According to DFT (r2SCAN), RaFe$_{2}$S$_{4}$ [I4/m, #87] has a volume of 23.7 Å³ per atom.
According to DFT (r2SCAN), In 3d core-level photoemission in chalcopyrite In$_{0.5}$Ga$_{0.5}$P (reference: indium, in space group 139) has a binding energy from the valence band top of 443.83 eV, a binding energy shift of -0.07 eV, an initial state part of the shift of -0.69 eV and a screening part of the shift of 0.62 eV.
At the hybrid DFT (HSE06) level, Rb$_{2}$SrCeO$_{4}$ [P2/m, #10] shows a computed least direct gap of 4.14 eV and a computed band gap with spin-orbit coupling of 3.98 eV.
According to r2SCAN shifted to the HSE06 gap, Cu$_{2}$MnHfS$_{4}$ [I-42m, #121] has a refractive index at long wavelengths of 2.62, an electronic permittivity of 6.84, a refractive index at 589 nm of 2.86, a birefringence at long wavelengths of 0.062, a birefringence at 589 nm of 0.087 and an onset of direct absorption at 1 per μm of 2.82 eV.
According to DFT (r2SCAN), CaRh$_{2}$In$_{2}$ [P4/mbm, #127] has a field gradient Vzz (In) of -6.47 ×10²¹ V/m², a field gradient's asymmetry (In) of 0.16, a quadrupole coupling size (In) of 121 MHz and a highest NQR line (In) of 20.1 MHz.
According to r2SCAN+D3(BJ), KClF$_{6}$ [R-3, #148] has a volume of 13.7 Å³ per atom.
According to SG4, Ga$_{3}$BP$_{4}$ [Amm2, #38] has a hole mass (harmonic mean over directions) of 0.233 m_e, a shear modulus (Hill average) of 62.26 GPa, a Young's modulus (Hill average) of 154.2 GPa, a Poisson's ratio (Hill average) of 0.238 and a Vickers hardness (empirical estimate) of 9.401 GPa.
At the hybrid DFT (HSE06) level, a substitutional tellurium impurity at the antimony site in InSb-I (remark: further charges may be stable) shows a transition level above valence band (+1/0) of 0.36 eV and a transition level below conduction band (+1/0) of 0.00 eV. Measurements on InSb (F-43m) find a defect level below the conduction band of 0.6 meV (for Te, shallow donor) and a defect level below the conduction band of 0.001 eV (for Te, shallow donor, approximate).